GeSi4 (space group I-4m2) by DFT-HSE06 => calculated energy band gap 1.12 eV; vs experiment: Si0.8Ge0.2 (alloy, amorphous): optical gap = 1.62 eV (film, hydrogenated (a-Si1-xGex:H), glow discharge)
C<sub>6</sub>H<sub>8</sub>Cl<sub>2</sub>N<sub>2</sub>Pd (space group P2/c), +1% biaxial strain in the (010) plane by r2SCAN+rVV10 => longest N bond length in the first coordination shell 1.028 Å
Pb<sub>6</sub>La<sub>2</sub>HfSn<sub>2</sub>Te<sub>13</sub> (space group P-1) by DFT-HSE06 => calculated smallest direct gap 1.55 eV
PbGeAs2 (space group I-42d) by vdW-DF3-opt1 => average volume per atom 25.7 Å^3/atom